DFT results

formula, space group, theory, remark, energy of formation [eV/atom]
AlGaHgSeTe3, "P1, triclinic", PBEsol+D3(BJ), doubtful: it includes the strain energy of another functional's geometry, -0.3
F2I2Rb2Zn, "I4/mmm, tetragonal", r2SCAN meta-GGA, -, -2.0
Cu2VZn3, "P4/mmm, tetragonal", r2SCAN meta-GGA, -, -0.1
As4In7P2Sb, "R3m, rhombohedral", vdW-DF-cx, doubtful: it includes the strain energy of another functional's geometry, -0.2
F6GaPt, "C2/m, monoclinic", r2SCAN meta-GGA, doubtful: it includes the strain energy of another functional's geometry, -2.0
K2HfF4Cl2, C2/m, DFT-LDA, doubtful: it includes the strain energy of another functional's geometry, -3.2
Al4As3P, "Pm, monoclinic", DFT-LDA, -, -0.5
Ag2TlInI4, P2/m, r2SCAN meta-GGA, -, -0.6